DFT results

When YPd2Ag (space group P4/mmm) is calculated with r²SCAN, the elastic modulus c11 is 153 GPa, the elastic modulus c12 is 91.1 GPa, the elastic modulus c13 is 103 GPa, the elastic modulus c33 is 167 GPa, the elastic modulus c44 is 34.5 GPa and the elastic modulus c66 is 22.3 GPa.
We ran r²SCAN on Mg2ZnSnF8 (space group Cmmm) (remark: without LO-TO splitting) and found that its highest phonon wavenumber at q = 0 (without LO–TO splitting) is 491 1/cm.
We ran r2SCAN+rVV10 with HSE06 band edges on N on Se's site in WSeS (space group P-3m1) (in the growth that favours it most) and found that its formation energy with the Fermi level at midgap is 0.77 eV.
When substitutional Li on the Cd site in ordered Cd0.75Zn0.25Te (space group I-42m) (Wyck. 2a, frac. coords. 0 0 0, most defect-favoring growth limit) is calculated with r2SCAN+rVV10 with HSE06 band edges, the formation energy with the Fermi level at midgap is 0.08 eV.